DFT results

According to band alignment in G0W0 (on r²SCAN's bands), the (001) face of Al₃AsTe₃ [Cm, No. 8] (remark: from the mean of two faces 0.4 eV apart) has a surface IP (G0W0) of 5.93 eV and a surface G0W0 electron affinity of 4.26 eV.